Calculated properties

According to SevenNet-l3i5 (machine-learned potential), Co3Ni3Sn4Te2S2 in Cm, #8 (remark: doubtful: it relaxed to a cell whose proportions differ from the given one's by over 8%) has a unit cell volume of 511.5 Å³ and a number of atoms in the cell of 28. According to DFT (r2SCAN), NaPd3H4 in P-43m, #215 has a cell volume of 80.24 Å³ and a number of formula units Z of 1. According to HISS, Sc6As5Se in C2/m has a unit-cell volume of 487.7 Å³ and a number of formula units Z of 2. At the MACE-MPA-0+D3(BJ) (machine-learned potential) level, Cd4HgSe5 in R3m shows a unit-cell volume (hexagonal axes) of 873.1 Å³, a number of formula units Z of 3 and a volume per atom of 29.10 Å³. At the DFT (r2SCAN) level, RuIrP2 in P21/m shows a unit cell volume (Z = 2) of 111.8 Å³. According to DFT (r2SCAN), MgNiIn4 in I4/mcm, #140 has a cell volume (Z = 4) of 508.8 Å³. According to r2SCAN-L, BaCaMg2In2 in P-3m1, #164 has a cell volume of 185.4 Å³ and a number of formula units Z of 1. According to DFT (LDA), ordered AlAs0.75Sb0.25 in R3m, #160 has a volume of the conventional unit cell (hexagonal axes, 24 atoms) of 570.6 Å³. According to r2SCAN+U, Sr4Cu2WMoO12 in P4/m, #83 has a unit cell volume (20 atoms) of 247.8 Å³ and a volume per atom of 12.39 Å³. According to PBEsol+D3, sphalerite (ZnS) has a unit-cell volume of 153.1 Å³ and a number of formula units Z of 4. According to hybrid DFT (HSE06), LaAu4Ag in F-43m, #216 has a unit-cell volume (24 atoms) of 493.8 Å³. According to PET-OMAD-S (machine-learned potential), ScAuGe in F-43m, #216 has a conventional cell volume (Z = 4) of 238.0 Å³. At the hybrid DFT (HSE06) level, Ba2Zn4BiP3 in C222, #21 shows a cell volume V of 452.5 Å³ and a number of formula units Z of 2. At the SevenNet-0 (machine-learned potential) level, WRu3Co2 in P-6m2, #187 shows a unit cell volume of 81.30 Å³, a number of formula units Z of 1 and a volume per atom of 13.55 Å³. At the SevenNet-0 (machine-learned potential) level, Ta3VO10 in Pm, #6 shows a unit cell volume of 192.5 Å³ and a number of formula units Z of 1. At the DFT (r2SCAN) level, BaSr6Ca6 in P6/mmm, #191 shows a volume of the conventional unit cell (13 atoms) of 694.6 Å³. At the DFT-PBEsol level, Ni2SbAs in P-6m2, #187 shows a unit cell volume of 61.56 Å³ and a number of formula units Z of 1. At the DFT-PBE level, Y2FeAlO6 in P4/mmm, #123 shows a unit cell volume of 104.6 Å³ and a number of atoms in the cell of 10. At the DFT (r2SCAN) level, CsRbTl2Hg2S4 in P2 shows a volume of the unit cell of 351.5 Å³, a number of formula units Z of 1 and a volume per atom of 35.15 Å³. According to PET-OMAD-S (machine-learned potential), Ga2B2N3P in Amm2, #38 has a unit cell volume of 161.7 Å³ and a number of formula units Z of 2. According to r2SCAN+rVV10, BiInTe in Pnma has a volume of the conventional unit cell (12 atoms) of 414.6 Å³. At the DFT (r2SCAN) level, TaMnB3 in Cmcm shows a unit cell volume of 178.0 Å³ and a number of atoms in the cell of 20. According to SCAN, Ga2Al2PAs3 in P-4m2, #115 has a cell volume of 177.7 Å³, a number of formula units Z of 1 and a volume per atom of 22.21 Å³. At the r2SCAN+SOC level, Sc6GeS5 in C2/m, #12 shows a volume of the unit cell of 438.4 Å³ and a number of formula units Z of 2.